{"formula": "RuPt intermetallic", "sg": "P4/nmm", "xc": "r²SCAN", "D(EF) with spin-orbit interaction [per eV per atom]": 0.89, "SOC-corrected cohesive energy [eV/atom]": 5.65}
{"formula": "Y7Ru6Sn23 intermetallic", "sg": "P-3m1", "xc": "r²SCAN", "D(EF) with spin-orbit interaction [per eV per atom]": 0.37}
{"formula": "AuGaAl intermetallic", "sg": "P4_2/mmc", "xc": "r²SCAN", "D(EF) with spin-orbit interaction [per eV per atom]": 0.28}
{"formula": "Ba2Mg4AgSn3", "sg": "P-4m2", "xc": "r²SCAN", "D(EF) with spin-orbit interaction [per eV per atom]": 0.37}
{"formula": "MgZr2Pt intermetallic", "sg": "P4mm", "xc": "r²SCAN", "D(EF) with spin-orbit interaction [per eV per atom]": 0.47, "SOC-corrected cohesive energy [eV/atom]": 5.05}
{"formula": "SrAu2Sn2", "sg": "C2/m", "xc": "r²SCAN", "D(EF) with spin-orbit interaction [per eV per atom]": 0.39}
{"formula": "YMgZr2Ir4 intermetallic", "sg": "R-3m", "xc": "r²SCAN", "D(EF) with spin-orbit interaction [per eV per atom]": 0.51, "SOC-corrected cohesive energy [eV/atom]": 6.10}
{"formula": "Ca3Pd2Au2 intermetallic", "sg": "C2/m", "xc": "r²SCAN", "D(EF) with spin-orbit interaction [per eV per atom]": 0.41}